- La8CuIn2 (space group C2/m): DFT-r2SCAN R(450 nm) 64 %, R(550 nm) 63 %, R(633 nm) 64 %, R(650 nm) 64 %
- FeCo3Ga2 (space group P4/mmm): DFT-r2SCAN R(450 nm) 57 %, R(550 nm) 56 %, R(633 nm) 54 %, R(650 nm) 52 %
- ScZr2Zn (space group Immm): DFT-r2SCAN R(450 nm) 58 %, R(550 nm) 56 %, R(633 nm) 57 %, R(650 nm) 58 %
- Ti4NiZn5 (space group P4/mmm): DFT-r2SCAN R(450 nm) 50 %, R(550 nm) 49 %, R(633 nm) 52 %, R(650 nm) 52 %